DFT results

CsLiPuSe3 (Cmcm) by DFT-HSE06 → calculated min. direct gap 1.36 eV
Mg6TiO8 (Fm-3m) by DFT-r2SCAN → max. phonon frequency 736 cm-1, highest longitudinal-optic mode frequency at the Brillouin zone centre 736 cm-1, ⟨ωph⟩ 397 cm-1, Debye temperature from the mean lattice vibrational frequency 762 K, largest gap in the phonon spectrum 0 cm-1, zero-point vibrational energy (ZPVE) 73.8 meV/atom
CsBiSSe (R3m) by DFT-HSE06 → volume per atom 32.3 Å³ per atom
Tl3F5 (Pnma) by r²SCAN0, of the electrons alone, at long wavelengths → birefringence Δn 0.030, RI 1.781